Simulation summary

| formula | symmetry | theory | remark | magnetic moment [μB per formula unit] |
|---|---|---|---|---|
| HfK2S3 | C2/m, monoclinic | r2SCAN | - | 0.00 |
| RuMo7P16O56 | P-1, triclinic | r2SCAN+U | the magnetic order is undecided | 8.0 |
| GaZnK2H2 | R3m, rhombohedral | r2SCAN | - | 0.00 |
| HfVO4 | C2/m | r2SCAN | the magnetic order is undecided | 0.00 |
| DyNaCl4 | P-1, triclinic | r2SCAN+rVV10 | 4f moments left out | 0.00 |
| Pt2MgSc | I4/mmm, tetragonal | r2SCAN | - | 0.00 |
| MnCuSb | I-4m2, tetragonal | PBE | - | 0.00 |
| Sc8CuSe3 | Pm | r2SCAN | - | 0.51 |
| Li4PtH6 | C2/m | r2SCAN | - | 0.00 |
| LiKO | Cmce, orthorhombic | r2SCAN | - | 0.00 |
| Sc2Mg2O5 | Cmcm, orthorhombic | r2SCAN | - | 0.00 |
| VAg4 | C2/m | HSE06 | - | 0.00 |
| Th3Rh2B2C3 | I4/mmm | r2SCAN | - | 0.00 |
| Fe3PtH | Pm-3m | r2SCAN | - | 8.88 |
| GaCuI4 | I-42m, tetragonal | r2SCAN+rVV10 | - | 0.00 |
| Tm4As3Se | I4/mmm, tetragonal | r2SCAN | 4f moments left out | 0.00 |
| NaK2SbSe2S2 | Fmm2, orthorhombic | r2SCAN+rVV10 | - | 0.00 |
| sodium ferrite | I-42d, tetragonal | r2SCAN+U+rVV10 | - | 0.00 |
| Al4FeMn3 | P4/mmm, tetragonal | PBEsol+SOC | - | 6.03 |
| Ga6Os6Mn | Immm, orthorhombic | TM | another spin order may be lower | 6.83 |
| TaNb2Co3Ge2Si | Amm2 | PBE | another spin order may be lower | 1.49 |
| CdBiTlF6 | P-6, hexagonal | HSE06 | - | 0.00 |
| Cu2NaRbO4 | P-1, triclinic | r2SCAN+rVV10 | - | 0.00 |
| BaZnMnO4 | Fmm2 | r2SCAN | - | 0.00 |
| RhLi3 | Pnma, orthorhombic | r2SCAN | - | 0.00 |
| ZrPt8Si4 | I4/mmm | r2SCAN | - | 0.00 |
| Sr2CoScAsO3 | P4/nmm | r2SCAN | the magnetic order is undecided | 0.59 |
| Al2CuNi | P4/mmm, tetragonal | r2SCAN | - | 0.00 |
| EuCaBi | I4/mmm | PBEsol | other calculations of this phase find no net moment | 7.45 |
| SnMnAgSe4 | Imma, orthorhombic | r2SCAN | - | 3.95 |
| PbMoF6 | P312 | LDA | another spin order may be lower | 2.0 |
| TaTi3HfN4 | Cm, monoclinic | r2SCAN | - | 0.00 |